DFT results

rutile SnO$_{2}$ [P4$_{2}$/mnm], P = 8 GPa / HSE06@PBE / theoretical electronic band gap: 3.18 eV; vs experiment: SnO2 (P42/mnm): band gap 3.6 eV (n-type)